Compound  Space group  Case  Functional  Electronic heat capacity coefficient γ [mJ/(mol K²)]
Mo2SnS6  P-3m1  -  PBEsol+DMFT  6.282
Co2AgAl3  P3m1, No. 156  -  PBEsol+DMFT  70.80
Ta5Rh  P4/mmm, No. 123  (110)-oriented surface, 4.6 Å film  PBEsol+DMFT  26.172
Gd2CuO4  I4/mmm, No. 139  -  PBEsol+DMFT  3.465